film of Ba3Hf on a-HfO2
functional: r2SCAN with HSE06 band edges
remark: a learned potential made the glass; doubtful
Schottky barrier to the valence band: 4.53 eV